Computed values

MnRe4 (R-3m, #166), double counting: fixed, bands: pbesol, kelvin: 600 by PBEsol+DMFT at 600 K with a fixed double counting → spectral weight on magnetic ions normalised to the total at the poorer edge of the DMFT energy gap, assigned 0 if there is no gap or a broad band sets it 0.00 %
Ca3GeN3 (R-3) by DFT (r2SCAN) → calculated density 3.45 g/cm³, energy relative to the most stable decomposition products -2 meV atom⁻¹, cohesive energy Ec 4.48 eV per atom